Computed values

## Al2Te2IBr (Cm)
DFT-r2SCAN results
hole Fröhlich coupling constant: 1.4
Fröhlich α for electrons: 1.1

## NaLa₂NpO₆ (P2₁/c, monoclinic)
r2SCAN+U results
lanthanum 5d occupation number per atom: 1.1
normalized first moment of the occupied La 5d projected density of states about the VBM: -3.33 eV
lanthanum 4f occupation number per atom: 0.2
normalized first moment of the occupied La 4f projected density of states about the VBM: -2.57 eV
neptunium 6d occupation number per atom: 1.5
normalized first moment of the occupied Np 6d projected density of states about the VBM: -3.93 eV

## HfWAs₂ (Pmc2₁, orthorhombic)
DFT-r2SCAN results
a-axis length: 3.493 Å
b-axis length: 6.504 Å
lattice parameter c: 6.343 Å
ρ_calc: 11.80 g/cm^3
mean NN distance: 2.579 Å
mean separation ⟨d⟩ between hafnium and its 8 closest neighbors: 2.800 Å

## BaAu₁₁In (C2/m, monoclinic)
DFT-r2SCAN results
⟨q_Bader⟩(Ba): 1.41 e
⟨q_Bader⟩(Au): -0.21 e
⟨q_Bader⟩(In): 0.90 e

## Ni₂SiP (Pbca, orthorhombic)
DFT-r2SCAN results
remark: metallic, and in good metals electrons carry most of the heat
Pugh ratio (K/G): 2.26
v_l: 6.81 km/s
transverse speed of sound: 3.59 km/s
mean acoustic wave velocity: 4.02 km/s
Debye temperature (Θ_D): 518 K
minimal lattice thermal conductivity (k_min): 1.5 W m⁻¹ K⁻¹

## CaAs₂S₄ (P1, triclinic)
r2SCAN+rVV10 results
arsenic 4s occupation number per atom: 1.8
normalized first moment of the occupied As 4s projected density of states about the VBM: -10.34 eV
arsenic 4p occupation number per atom: 2.8
sulfur 3p occupation number per atom: 4.7
normalized first moment of the occupied S 3p projected density of states about the VBM: -2.50 eV

## SbO(AsO₄) (C2/c, monoclinic)
DFT-r2SCAN results
high-frequency dielectric constant ε_∞: 3.34
ε_ionic: 4.63
optical index n: 1.83
birefringence: 0.098
reflectivity below the band gap: 0.086
electronic contribution to the polarizability: 9.83 Å³ per formula unit

## MgPtAgZn (F4̄3m, cubic)
DFT-r2SCAN results
lightness (L*): 91
color coordinate a*: -1
CIELAB b* (+ yellow, − blue): 31
C* (CIELAB color): 31